Mo2SSeTe2 in Cm, no. 8, freestanding sheet, 4 ML
functional: PET-MAD-S 1.6+D3(BJ) (machine-learned potential)
energy of cleavage: 0.5 J m⁻²

Pt2NiAl in Fm-3m
functional: r²SCAN
density of states at the Fermi level: 0.73 per eV per atom

Cu0.125Zn0.875O in P63mc, no. 186, random substitutional alloy
functional: r²SCAN
formation energy per atom: -1.5 eV/atom

Bi4InPd15 in P4/mmm, no. 123
functional: r²SCAN
density of states at the Fermi level with spin-orbit coupling: 0.60 per eV per atom